Q: What does LDA give for GeSSe5Ti2 in P3m1, trigonal?
A: The density of states within about 0.2 eV of the Fermi energy is 0.267 states/eV per atom.

Task: estimate the r2SCAN result for EuO6SbSn in P312, trigonal.
Answer: heat of formation -2.1 eV atom⁻¹

Task: estimate the MACE-MPA-0 (machine-learned potential) result for TaV3Co4Ge4 in Pm (remark: without LO-TO splitting).
Answer: highest Γ-point phonon frequency 304 1/cm

Task: estimate the PBEsol result for Al2KO4Rb in I-4, tetragonal.
Answer: heat of formation -2.6 eV atom⁻¹

Q: What does r2SCAN give for Ga4InRhY in P4/mmm, tetragonal?
A: The elastic stiffness constant C11 is 172 GPa, the elastic stiffness constant C12 is 43.1 GPa, the elastic stiffness constant C13 is 60.3 GPa, the elastic stiffness constant C33 is 172 GPa, the elastic stiffness constant C44 is 43.6 GPa and the elastic stiffness constant C66 is 42.3 GPa.

Task: estimate the r2SCAN+rVV10 result for NiTe5Y6 in C2/m, monoclinic.
Answer: electronic density of states N(E_F) with SO coupling 0.27 per eV per atom

Q: What does PBEsol+DMFT give for Al2Mn3Nb in P4/mmm, tetragonal?
A: The calculated band gap is 0.0 eV.

Q: What does PBEsol give for Mo2NbSi6 in C222, orthorhombic (-1% biaxial strain parallel to (001))?
A: The volume is 13 Å^3/atom.

Task: estimate the r2SCAN+rVV10 result for Bi2CaGa in P4/nmm, tetragonal.
Answer: V_zz at the Ca nucleus -0.50 ×10²¹ V/m², Ca-site field-gradient asymmetry parameter 0.00, size of the Ca NMR quadrupolar coupling C_Q 0.490 MHz, Ca NQR frequency ν_NQR (highest line) 0.105 MHz, V_zz at the Ga nucleus -3.39 ×10²¹ V/m² and Ga-site field-gradient asymmetry parameter 0.00

Q: What does HSE06+D3(BJ) give for TiSnPtS6 in P3m1 (+1.8% shear strain between [1-100] and [11-20])?
A: The calculated E_g (direct) is 0.914 eV, the E(ε) − E(0) is 1.277 meV atom⁻¹ and the τ is 1.178 GPa.

Q: What does r2SCAN+rVV10 give for CaZrO3(010)/tetragonal BaTiO3(100)?
A: The ideal work of separation is 2.94 J/m2, the closest atomic contact across the interface is 1.91 angstrom and the interfacial dipole energy is -2.13 eV.

Q: What does r2SCAN+rVV10 give for FN2Tl in Cm, monoclinic?
A: The electron m* at 3° relative to the a axis is 0.35 mₑ, the electron effective mass along the b axis is 0.87 mₑ and the effective mass of electrons at an angle of 3° to the normal of the ab plane is 1.2 mₑ.